| Formula | Symmetry | Functional | Bulk modulus K [GPa] |
|---|---|---|---|
| GdPtGe | Pnma, #62 | r2SCAN | 125 |
| PdCu4Zn | C2/m, #12 | r2SCAN | 159 |
| Mn2RuAl | F-43m, #216 | r2SCAN | 147 |
| Sc2CoAl8 | P4/mmm | r2SCAN | 103 |